First-principles data

compound & space group & method & elastic constant C44 [GPa] & Poisson's ratio (Hill average) & longitudinal speed of sound in a polycrystal [km/s] & transverse speed of sound in a polycrystal [km/s] & elastic Debye temperature [K] \\
\hline
rhombohedral KRhTe2 & R-3m & PET-OMat-S (machine-learned potential) & 15.83 & 0.296 & 3.388 & 1.825 & 197.8 \\